Computed values

According to CHGNet 0.3.0 (machine-learned potential), high quartz (O2Si) has a cell volume (9 atoms) of 126.5 Å³.
According to HSE, PbRu2S6 (P-31m) has a cell volume (Z = 1) of 165.1 Å³ and a volume per atom of 18.34 Å³.
At the PET-OMat-S (machine-learned potential) level, rhombohedral double perovskite Ba2BiO6Ta shows a cell volume (hexagonal axes, Z = 3) of 487.0 Å³.
According to r²SCAN, TaNbAu10 (C2/m) has a cell volume of 422.5 Å³, a number of formula units Z of 2 and a volume per atom of 17.61 Å³.
At the LDA level, N3Na (R-3m) shows a cell volume (hexagonal axes, 12 atoms) of 160.0 Å³ and a volume per atom of 13.33 Å³.
At the GGA-PBEsol level, KN3 (R-3m) shows a cell volume (hexagonal axes, Z = 3) of 241.8 Å³.
At the GGA-PBEsol level, CaO2PbS (P4mm) shows a cell volume (Z = 1) of 91.87 Å³ and a volume per atom of 18.37 Å³.
According to r²SCAN+rVV10, Cu2GeHgSSe3 (Cm) has a cell volume of 352.2 Å³ and a number of formula units Z of 2.
At the r²SCAN+rVV10 level, HfZrI6 (Pmm2) shows a cell volume of 606.7 Å³, a number of formula units Z of 2 and a volume per atom of 37.92 Å³.
According to CHGNet 0.3.0 (machine-learned potential), diamond cubic Si (Fd-3m) has a cell volume (8 atoms) of 162.9 Å³ and a volume per atom of 20.36 Å³.
At the HSE level, RbBa2O6At (R-3) shows a cell volume (hexagonal axes, 30 atoms) of 554.8 Å³ and a volume per atom of 18.49 Å³.
At the r²SCAN level, IrRhY2 (P4/mmm) shows a cell volume of 79.76 Å³ and a number of formula units Z of 1.